* epsilon-Ti2N (space group P42/mnm): HISS unit cell volume 71.68 Å³, number of atoms in the cell 6
* γ-nitrogen (N): vdW-DF-cx cell volume V (4 atoms) 84.79 Å³, volume per atom 21.20 Å³
* Ga2MgPdLa (space group F222): r2SCAN+SOC volume of the unit cell (20 atoms) 416.1 Å³
* AgNCO (space group P21/m): rVV10 volume of the conventional unit cell 120.4 Å³, number of formula units Z 2, volume per atom 15.05 Å³
* IrZnF6 (space group R-3): DFT (PBEsol) unit cell volume (hexagonal axes, 24 atoms) 301.8 Å³
* Cr3B4 (space group Immm): DFT (PBEsol) cell volume V 109.2 Å³, number of formula units Z 2, volume per atom 7.800 Å³
* Al4CuRu (space group R-3m): hybrid DFT (HSE06) cell volume V (hexagonal axes) 295.5 Å³, number of atoms in the cell 18
* BaIn2O4 (space group Pnma): DFT (r2SCAN) conventional cell volume 397.6 Å³, number of atoms in the cell 28, volume per atom 14.20 Å³
* In4N3P (space group P-43m): DFT (r2SCAN) volume of the conventional unit cell (8 atoms) 142.7 Å³
* Mg2Ni10As3P (space group C2): DFT (PBEsol) volume of the unit cell 408.3 Å³, number of formula units Z 2
* CuGeAsTe (space group R3m): TM unit cell volume (hexagonal axes) 287.4 Å³, number of atoms in the cell 12
* Ce2Tl2O7 (space group Fd-3m): DFT (r2SCAN) cell volume 1257 Å³, number of formula units Z 8